Computed values

Within r²SCAN+U, NiRuF6 (space group R-3) is found to have a field gradient Vzz (Ni) of -1.83 ×10²¹ V/m², a field gradient's asymmetry (Ni) of 0.44, a quadrupole coupling size (Ni) of 7.17 MHz, a highest NQR line (Ni) of 3.70 MHz, a field gradient Vzz (Ru) of 24.5 ×10²¹ V/m² and a field gradient's asymmetry (Ru) of 0.04.
Within r2SCAN, MoRu5 (space group Cm) is found to have a field gradient Vzz (Mo) of -2.47 ×10²¹ V/m², a field gradient's asymmetry (Mo) of 0.71, a quadrupole coupling size (Mo) of 1.32 MHz and a highest NQR line (Mo) of 0.365 MHz.
Within r2SCAN, ErRh2B2C (space group I4/mmm) is found to have a field gradient Vzz (C) of -2.80 ×10²¹ V/m² and a field gradient's asymmetry (C) of 0.00.
Within r²SCAN+rVV10, BaCaMgAsP (space group Cmc21) is found to have a field gradient Vzz (Ba) of 8.09 ×10²¹ V/m², a field gradient's asymmetry (Ba) of 0.82, a quadrupole coupling size (Ba) of 46.2 MHz, a highest NQR line (Ba) of 25.5 MHz, a field gradient Vzz (Ca) of 1.63 ×10²¹ V/m² and a field gradient's asymmetry (Ca) of 0.06.
Within r2SCAN, Hf2GaN (space group R-3m) is found to have a field gradient Vzz (Hf) of 5.73 ×10²¹ V/m², a field gradient's asymmetry (Hf) of 0.00, a quadrupole coupling size (Hf) of 467 MHz, a highest NQR line (Hf) of 100 MHz, a field gradient Vzz (Ga) of -16.3 ×10²¹ V/m² and a field gradient's asymmetry (Ga) of 0.00.
Mn2WSi (space group P4/mmm) was studied in r2SCAN, where its field gradient Vzz (Mn) equals -4.87 ×10²¹ V/m², its field gradient's asymmetry (Mn) equals 0.00, its quadrupole coupling size (Mn) equals 38.9 MHz, its highest NQR line (Mn) equals 11.7 MHz, its field gradient Vzz (W) equals 17.4 ×10²¹ V/m² and its field gradient's asymmetry (W) equals 0.00.
Within r2SCAN, Fe6CN (space group R-3) is found to have a field gradient Vzz (Fe) of 1.91 ×10²¹ V/m², a field gradient's asymmetry (Fe) of 0.88, a field gradient Vzz (C) of -0.10 ×10²¹ V/m², a field gradient's asymmetry (C) of 0.00, a field gradient Vzz (N) of -0.77 ×10²¹ V/m² and a field gradient's asymmetry (N) of 0.00.
Within r2SCAN, Ti3PdPt2In2Al (space group Amm2) is found to have a field gradient Vzz (Pd) of 2.66 ×10²¹ V/m², a field gradient's asymmetry (Pd) of 0.22, a quadrupole coupling size (Pd) of 42.4 MHz, a highest NQR line (Pd) of 12.6 MHz, a field gradient Vzz (In) of 8.20 ×10²¹ V/m² and a field gradient's asymmetry (In) of 0.25.
Within r2SCAN, InHf3F15 (space group R-3c) is found to have a field gradient Vzz (In) of -1.11 ×10²¹ V/m², a field gradient's asymmetry (In) of 0.00, a quadrupole coupling size (In) of 20.6 MHz, a highest NQR line (In) of 3.44 MHz, a field gradient Vzz (Hf) of -10.4 ×10²¹ V/m² and a field gradient's asymmetry (Hf) of 0.63.
Within r²SCAN+rVV10, RbNaB2Br8 (space group R-3) is found to have a field gradient Vzz (Rb) of -0.38 ×10²¹ V/m², a field gradient's asymmetry (Rb) of 0.00, a quadrupole coupling size (Rb) of 1.21 MHz, a highest NQR line (Rb) of 0.607 MHz, a field gradient Vzz (Na) of -0.113 ×10²¹ V/m² and a field gradient's asymmetry (Na) of 0.00.
The 119Sn Mössbauer spectrum of Ba4AgSn3O12 (space group Im-3m) was studied in r2SCAN, where its field gradient Vzz (Sn) equals 6.19 ×10²¹ V/m².
Sc6ZnIn5 (space group Cmmm) was studied in r2SCAN, where its field gradient Vzz (Zn) equals -3.80 ×10²¹ V/m², its field gradient's asymmetry (Zn) equals 0.02, its quadrupole coupling size (Zn) equals 11.2 MHz and its highest NQR line (Zn) equals 3.36 MHz.
Within r2SCAN, Zr4InN2 (space group Cmcm) is found to have a field gradient Vzz (In) of 9.21 ×10²¹ V/m², a field gradient's asymmetry (In) of 0.03, a quadrupole coupling size (In) of 172 MHz, a highest NQR line (In) of 28.6 MHz, a field gradient Vzz (N) of -0.91 ×10²¹ V/m² and a field gradient's asymmetry (N) of 0.81.
TaRhPtCu (space group I-4m2) was studied in r2SCAN, where its field gradient Vzz (Ta) equals -6.80 ×10²¹ V/m², its field gradient's asymmetry (Ta) equals 0.00, its quadrupole coupling size (Ta) equals 521 MHz, its highest NQR line (Ta) equals 112 MHz and its field gradient's asymmetry (Rh) equals 0.00.
Within r2SCAN, HfNbCr (space group Imma) is found to have a field gradient Vzz (Hf) of -4.20 ×10²¹ V/m², a field gradient's asymmetry (Hf) of 0.25, a quadrupole coupling size (Hf) of 342 MHz, a highest NQR line (Hf) of 72.9 MHz, a field gradient Vzz (Nb) of 5.11 ×10²¹ V/m² and a field gradient's asymmetry (Nb) of 0.94.
MgAsS3 (space group C2/m) was studied in r²SCAN+rVV10, where its field gradient Vzz (Mg) equals -0.30 ×10²¹ V/m², its field gradient's asymmetry (Mg) equals 0.20, its quadrupole coupling size (Mg) equals 1.44 MHz, its highest NQR line (Mg) equals 0.428 MHz, its field gradient Vzz (As) equals -1.40 ×10²¹ V/m² and its field gradient's asymmetry (As) equals 0.45.
Within r²SCAN+rVV10, AuSiTe (space group Pnma) is found to have a field gradient Vzz (Si) of 2.34 ×10²¹ V/m², a field gradient's asymmetry (Si) of 0.88, a field gradient Vzz (Te) of -41.1 ×10²¹ V/m² and a field gradient's asymmetry (Te) of 0.52.
Y3Mg3Rh2Pt (space group P-62m) was studied in r2SCAN, where its field gradient Vzz (Y) equals 1.50 ×10²¹ V/m², its field gradient's asymmetry (Y) equals 0.93, its field gradient Vzz (Mg) equals 0.64 ×10²¹ V/m², its field gradient's asymmetry (Mg) equals 0.93, its quadrupole coupling size (Mg) equals 3.09 MHz and its highest NQR line (Mg) equals 0.826 MHz.
Within r²SCAN+rVV10, BaCuScTe2S (space group Cmcm) is found to have a field gradient Vzz (Te) of 7.82 ×10²¹ V/m², a field gradient's asymmetry (Te) of 0.17, a field gradient Vzz (S) of 3.94 ×10²¹ V/m², a field gradient's asymmetry (S) of 0.24, a quadrupole coupling size (S) of 6.61 MHz and a highest NQR line (S) of 3.34 MHz.
Sc5Co4Ni (space group P4/mmm) was studied in r2SCAN, where its field gradient Vzz (Ni) equals -0.56 ×10²¹ V/m², its field gradient's asymmetry (Ni) equals 0.00, its quadrupole coupling size (Ni) equals 2.21 MHz and its highest NQR line (Ni) equals 1.11 MHz.
La2Rh4As3P (space group P-4m2) was studied in r2SCAN, where its field gradient Vzz (La) equals -2.19 ×10²¹ V/m², its field gradient's asymmetry (La) equals 0.02, its quadrupole coupling size (La) equals 10.9 MHz, its highest NQR line (La) equals 2.34 MHz, its field gradient Vzz (P) equals -3.38 ×10²¹ V/m² and its field gradient's asymmetry (P) equals 0.00.
Within r²SCAN+rVV10, CsRb3Ag2As2 (space group Pm) is found to have a field gradient Vzz (Cs) of -7.24 ×10²¹ V/m², a field gradient's asymmetry (Cs) of 0.16, a quadrupole coupling size (Cs) of 0.601 MHz, a highest NQR line (Cs) of 0.128 MHz, a field gradient Vzz (Ag) of -20.9 ×10²¹ V/m² and a field gradient's asymmetry (Ag) of 0.12.
Within r2SCAN, SrIr2GaSn (space group P4/nmm) is found to have a field gradient Vzz (Sr) of -0.39 ×10²¹ V/m², a field gradient's asymmetry (Sr) of 0.00, a quadrupole coupling size (Sr) of 2.91 MHz, a highest NQR line (Sr) of 0.485 MHz, a field gradient Vzz (Ga) of 2.06 ×10²¹ V/m² and a field gradient's asymmetry (Ga) of 0.00.
Within r²SCAN+rVV10, LiGaSnSe4 (space group I-4) is found to have a field gradient Vzz (Li) of 0.036 ×10²¹ V/m², a field gradient's asymmetry (Li) of 0.00, a quadrupole coupling size (Li) of 0.035 MHz, a highest NQR line (Li) of 0.018 MHz, a field gradient Vzz (Ga) of 1.63 ×10²¹ V/m² and a field gradient's asymmetry (Ga) of 0.00.
Within r2SCAN, ZrGaAl (space group Pnma) is found to have a field gradient Vzz (Zr) of -3.33 ×10²¹ V/m², a field gradient's asymmetry (Zr) of 0.51, a quadrupole coupling size (Zr) of 14.2 MHz, a highest NQR line (Zr) of 4.06 MHz, a field gradient Vzz (Ga) of 6.37 ×10²¹ V/m² and a field gradient's asymmetry (Ga) of 0.08.
Na2Sr3Cl8 (space group C2/m) was studied in r²SCAN+rVV10, where its field gradient Vzz (Na) equals -0.33 ×10²¹ V/m², its field gradient's asymmetry (Na) equals 0.97, its quadrupole coupling size (Na) equals 0.825 MHz and its highest NQR line (Na) equals 0.472 MHz.
Within r²SCAN+U+rVV10, Mn2BrCl4 (space group Fdd2) is found to have a field gradient Vzz (Mn) of -2.49 ×10²¹ V/m², a field gradient's asymmetry (Mn) of 0.48, a quadrupole coupling size (Mn) of 19.8 MHz, a highest NQR line (Mn) of 5.72 MHz, a field gradient Vzz (Br) of -29.5 ×10²¹ V/m² and a field gradient's asymmetry (Br) of 0.53.
CaLaGe3 (space group Cmcm) was studied in r2SCAN, where its field gradient Vzz (Ca) equals 0.64 ×10²¹ V/m², its field gradient's asymmetry (Ca) equals 0.97, its quadrupole coupling size (Ca) equals 0.628 MHz, its highest NQR line (Ca) equals 0.121 MHz, its field gradient Vzz (La) equals -7.14 ×10²¹ V/m² and its field gradient's asymmetry (La) equals 0.38.
Ca2YGaO (space group P4/mmm) was studied in r2SCAN, where its field gradient Vzz (Ca) equals -2.79 ×10²¹ V/m², its field gradient's asymmetry (Ca) equals 0.48, its quadrupole coupling size (Ca) equals 2.75 MHz, its highest NQR line (Ca) equals 0.575 MHz, its field gradient Vzz (Y) equals -3.25 ×10²¹ V/m² and its field gradient's asymmetry (Y) equals 0.00.
Ti2TlC (space group P63/mmc) was studied in r2SCAN, where its field gradient Vzz (C) equals 0.19 ×10²¹ V/m² and its field gradient's asymmetry (C) equals 0.00.
Nd2ZrSe5 (space group Pnma) was studied in r2SCAN, where its field gradient Vzz (Zr) equals -4.42 ×10²¹ V/m², its field gradient's asymmetry (Zr) equals 0.97, its quadrupole coupling size (Zr) equals 18.8 MHz and its highest NQR line (Zr) equals 5.01 MHz.
TaW2Mo (space group Pmmm) was studied in r2SCAN, where its field gradient Vzz (Ta) equals 5.42 ×10²¹ V/m², its field gradient's asymmetry (Ta) equals 0.08, its quadrupole coupling size (Ta) equals 416 MHz, its highest NQR line (Ta) equals 89.0 MHz, its field gradient Vzz (Mo) equals -1.86 ×10²¹ V/m² and its field gradient's asymmetry (Mo) equals 0.92.